r2SCAN predicts that SrCo2Al9 (space group P6/mmm) has a unit cell volume of 208.1 Å³, a number of formula units Z of 1 and a volume per atom of 17.34 Å³.